First-principles data

trigonal RbMgAlCl6 (P-31c, no. 163)
functional: r2SCAN+rVV10
energy of formation: -2.09 eV/atom